According to PBEsol, cubic CsCdBr3 has a conventional cell volume (Z = 1) of 165.0 Å³ and a volume per atom of 33.00 Å³. At the r²SCAN level, Mg2VN3 (C2/c) shows a unit-cell volume of 267.1 Å³ and a number of atoms in the cell of 24. According to r²SCAN, TaVN2 (P-6) has a volume of the unit cell (Z = 3) of 125.4 Å³. At the r²SCAN level, Mg2Rh2Al (P4/mbm) shows a volume of the unit cell of 163.6 Å³, a number of atoms in the cell of 10 and a volume per atom of 16.36 Å³. According to r²SCAN, Nb6GaBi (Pm-3) has a unit-cell volume (Z = 1) of 146.0 Å³. At the PBEsol level, ZrNbRuN3 (P6322) shows a unit cell volume (Z = 2) of 128.8 Å³. At the PBEsol level, Na2ZnSiS2Se2 (Fmm2) shows a unit cell volume of 766.2 Å³, a number of atoms in the cell of 32 and a volume per atom of 23.94 Å³. According to PBEsol, CaCoNiPb2 (P4_2/mmc) has a volume of the conventional unit cell (10 atoms) of 212.5 Å³ and a volume per atom of 21.25 Å³. At the SevenNet-l3i5 (machine-learned potential) level, Cs4KCuO2Se (P4/mmm) shows a volume of the conventional unit cell (9 atoms) of 320.3 Å³. At the r²SCAN+rVV10 level, Cs2W3Mo3Se6 (P-6) shows a unit cell volume of 356.2 Å³ and a number of formula units Z of 1. At the r²SCAN level, Sc10C3Sb4 (I4/mmm) shows a volume of the conventional unit cell of 661.0 Å³ and a number of atoms in the cell of 34. According to PBEsol, RuNi3GeSi3 (R3) has a conventional cell volume (hexagonal axes, 24 atoms) of 284.3 Å³.